{"compound": "Mg8PdIn2", "space_group": "Immm", "method": "r²SCAN", "ΔEf [eV per atom]": -0.2}
{"compound": "VZr2Hf3N6", "space_group": "P3m1, trigonal", "system": "(0001) biaxial strain, ε∥ = +2%, ε⊥ = 0", "method": "PBEsol+DMFT", "highest long-lived on-site d-electron moment in the paramagnetic (PM) phase [μ_B]": 1.282, "largest unscreened (instantaneous) d-shell local moment [μ_B]": 2.090, "mass enhancement factor": 2.003}
{"compound": "CoPS3", "space_group": "C2/m, monoclinic", "method": "PBE+D3", "ΔEf [eV per atom]": -0.3}
{"compound": "C7H12Cl2O", "space_group": "P-1", "method": "r2SCAN+rVV10 shifted to the HSE06 gap", "refractive index in the long-wavelength limit": 1.60, "high-frequency relative permittivity": 2.56, "589 nm refractive index": 1.62, "birefringence Δn at long wavelengths": 0.085, "refractive-index anisotropy at 589 nm": 0.090, "Abbe number": 61}
{"compound": "Au6Sc5Ca", "space_group": "Immm, orthorhombic", "method": "r²SCAN", "Ca 3d PDOS at EF (states/eV/Ca atom)": 0.40, "Sc 3d PDOS at EF (states/eV/Sc atom)": 0.78, "Au 5d PDOS at EF (states/eV/Au atom)": 0.081}
{"compound": "P63/mmc ZrNi3(10-11) on I4/mmm Sr2TiO4(110)", "method": "r2SCAN+rVV10", "closest atomic contact across the interface [Å]": 2.06, "dipole potential step across the interface [eV]": 0.77}
{"compound": "MnSnF4", "space_group": "P-1", "system": "double counting: following, bands: pbesol, kelvin: 600", "method": "PBEsol+DMFT at 600 K with no U on the anions", "percentage of magnetic-ion-derived states at the poorer edge of the DMFT gap Eg, reported as 0 if Eg is zero or set by a wide band [%]": 0.00}
{"compound": "Sn2TiSiO6", "space_group": "R3m, rhombohedral", "method": "HSE", "ΔEf [eV per atom]": -2.0}
{"compound": "Bi2AuMg6", "space_group": "P-62m, hexagonal", "method": "r²SCAN", "remark": "metallic, and in good metals electrons carry most of the heat", "bulk-to-shear modulus ratio": 2.39, "longitudinal sound velocity [km s⁻¹]": 3.55, "shear sound velocity [km s⁻¹]": 1.84, "Debye sound velocity vD [km s⁻¹]": 2.06, "Debye temperature [K]": 215, "κph,min [W/(m·K)]": 0.49}
{"compound": "Fe2Y2O7", "space_group": "Fd-3m, cubic", "method": "HSE", "theoretical band gap in one spin channel [eV]": 3.18}
{"compound": "ordered Hg0.8Cd0.2S", "space_group": "R3m, rhombohedral", "system": "fixed Hg4ZnS5 cell", "method": "HISS", "theoretical E_gap [eV]": 1.1}
{"compound": "BaSrH2F6", "space_group": "C2/c", "method": "r²SCAN", "Ba 5p PDOS per atom integrated over occupied states": 5.9, "centroid of the occupied Ba 5p PDOS (E_VBM = 0) [eV]": -8.56, "H 1s PDOS per atom integrated over occupied states": 0.3, "centroid of the occupied H 1s PDOS (E_VBM = 0) [eV]": -5.80, "F 2p PDOS per atom integrated over occupied states": 5.7, "centroid of the occupied F 2p PDOS (E_VBM = 0) [eV]": -1.40}
{"compound": "Ni6VTi", "space_group": "P-6m2, hexagonal", "method": "r²SCAN", "average on-site plus induced spin moment μs per V [μ_B]": 0.93}
{"compound": "BeSiAsP", "space_group": "I212121", "system": "Be vacancy", "method": "r2SCAN with HSE06 band edges", "remark": "further charges may be stable", "number of unpaired electrons per defect of charge +2": 0.00, "number of unpaired electrons per defect of charge -1": 1, "number of unpaired electrons per defect of charge -2": 0.00}
{"compound": "SnCu3", "space_group": "P63/mmc, hexagonal", "method": "GGA-PBEsol", "ΔEf [eV per atom]": 0.0, "measured": "SnCu3 (ε): formation enthalpy = -33 kJ/mol (298 K)"}
{"compound": "Ga3Fe2Mn", "space_group": "Cmmm, orthorhombic", "method": "r²SCAN", "bulk modulus B [GPa]": 127}
{"compound": "beta-PtO2", "space_group": "Pnnm", "method": "r2SCAN shifted to the HSE06 gap", "refractive index in the long-wavelength limit": 3.22, "high-frequency relative permittivity": 10.4, "589 nm refractive index": 4.31, "birefringence Δn at long wavelengths": 0.096, "refractive-index anisotropy at 589 nm": 0.268, "absorption threshold for vertical transitions at α = 1 μm⁻¹ [eV]": 2.18}
{"compound": "MgLu2Ge2", "space_group": "P4/mbm, tetragonal", "method": "HSE06 with spin–orbit coupling", "S_undoped(300 K) [μV K⁻¹]": 3, "S_undoped(600 K) [μV K⁻¹]": 6, "S_undoped(900 K) [μV K⁻¹]": 7}
{"compound": "Gd2TiO5", "space_group": "Pnma", "system": "(001) surface, ending in O over Gd", "method": "r²SCAN", "position of filled surface states above the valence band edge [eV]": 0.27, "lowest empty surface level below the bottom of the conduction band [eV]": 0.43, "mean in-plane tensile surface stress [N/m]": 2.3}
{"compound": "GaAl2Co4Mn", "space_group": "Pmmm, orthorhombic", "method": "GGA-PBEsol", "remark": "without LO-TO splitting", "highest-frequency Γ mode without LO–TO splitting [cm⁻¹]": 373}
{"compound": "NpSeBr", "space_group": "Pmmn, orthorhombic", "method": "r2SCAN+rVV10 shifted to the HSE06 gap", "theoretical energy difference ΔE (absorption onset minus band gap) [eV]": 0.03, "absorption threshold for vertical transitions at α = 10 μm⁻¹ [eV]": 2.54, "linear absorption coefficient (direct transitions, 589 nm) [per μm]": 0.00, "theoretical maximum power conversion efficiency of a 0.5 μm thick solar cell from direct absorption [%]": 14.1}
{"compound": "MgInAlTe4", "space_group": "I-4", "system": "at 600 K", "method": "r2SCAN+rVV10", "frequency at 50% cumulative lattice thermal conductivity for 100 nm grains [cm⁻¹]": 34, "frequency at 90% cumulative lattice thermal conductivity for 100 nm grains [cm⁻¹]": 72}
{"compound": "ZnCaOSe", "space_group": "P63mc, hexagonal", "method": "r²SCAN", "remark": "without LO-TO splitting", "highest-frequency Γ mode without LO–TO splitting [cm⁻¹]": 606}
{"compound": "TiO2", "system": "Mn migration by the interstitial mechanism, rutile, charge +3, unpaired electrons: 4", "method": "RPA+ on HSE06's orbitals", "remark": "this method missed its lab check", "migration barrier along [0 0 1] [eV]": 0.57}
{"compound": "Al2ZnO4 spinel", "space_group": "Fd-3m, cubic", "system": "H at an interstitial site (H_i)", "method": "r2SCAN with HSE06 band edges", "E_ZPL (hole capture, initial charge -1) [eV]": 4.28, "dFC (hole capture, initial charge state -1) [eV]": 1.04, "mean phonon energy ħω for hole capture at q = -1 [meV]": 78, "lower bound on the Huang–Rhys factor S for hole capture in charge state -1": 13.3, "classical barrier for nonradiative hole capture in charge state -1 [eV]": 2.54, "PL band maximum ħω_max for radiative capture of a VBM hole in charge state -1 [eV]": 3.24}
{"compound": "α-V2Cu3O8", "space_group": "P-1, triclinic", "method": "Boltzmann equation in r2SCAN+U", "off-diagonal share of the phonon thermal conductivity at 300 K in an r2SCAN+U BTE calculation [%]": 15.00, "mean relative phonon linewidth at 300 K (BTE, r2SCAN+U) [%]": 3.90}
{"compound": "Zr6PtSb2", "space_group": "P-62m", "method": "r²SCAN", "ε2 at 0.5 eV excluding the intraband (Drude) term": 47, "ε2 at 0.75 eV excluding the intraband (Drude) term": 36, "ε2 at 1 eV excluding the intraband (Drude) term": 29, "ε2 at 1.25 eV excluding the intraband (Drude) term": 32, "ε2 at 1.5 eV excluding the intraband (Drude) term": 34, "ε2 at 2 eV excluding the intraband (Drude) term": 21}
{"compound": "SrPdCd2", "space_group": "Cmcm", "method": "r²SCAN", "electron–phonon mass-enhancement parameter λ": 0.43, "proportion of the total e-ph coupling strength λ carried by the three lowest-lying branches [%]": 29, "Tc [K]": 0.26, "Tc (anisotropic) [K]": 0.30, "superconducting transition temperature from the McMillan formula [K]": 0.31, "Allen–Dynes Tc [K]": 0.31}
{"compound": "FrLaMnTe3", "space_group": "Cmcm", "method": "r2SCAN+rVV10", "francium electric field gradient (Vzz) [×10²¹ V/m²]": 6.72, "EFG asymmetry (Fr)": 0.52, "lanthanum electric field gradient (Vzz) [×10²¹ V/m²]": 4.09, "EFG asymmetry (La)": 0.10, "absolute value of eQV_zz/h at the lanthanum nucleus [MHz]": 20.4, "frequency of the uppermost La NQR line [MHz]": 4.36}
{"compound": "CaZnGa", "space_group": "P63/mmc", "method": "r²SCAN", "Drude plasma frequency [eV]": 4.60, "root-mean-square Fermi velocity [×10⁵ m/s]": 6.13, "ρ0 × λ [×10⁻¹⁶ Ω m²]": 16.2, "ωp,min [eV]": 3.73, "Drude plasma energy (maximum over directions) [eV]": 5.98, "ρλ along the most favorable axis [×10⁻¹⁶ Ω m²]": 9.64}
{"compound": "F-43m GaP(111)B/R-3m Ca2PI(0001) stack", "method": "r2SCAN+rVV10", "work of separation [J/m²]": 0.116, "closest atomic contact across the interface [Å]": 2.54, "dipole potential step across the interface [eV]": -0.262}
{"compound": "BaCuF6", "space_group": "P-1", "method": "r²SCAN", "elastic modulus c44 [GPa]": 33.2, "elastic modulus c55 [GPa]": 24.5, "elastic modulus c66 [GPa]": 23.3, "elastic modulus c14 [GPa]": 12.4, "elastic modulus c15 [GPa]": -1.8, "elastic modulus c16 [GPa]": -3.4}